First-principles data

- PrMnO4(110) surface in #14, against: Si: band alignment (HSE06, as a correction to r²SCAN+rVV10) (remark: about 0.4 eV more on a face of like energy; 4f levels left out) barrier for holes from silicon by HSE06 at the most stable face 1.87 eV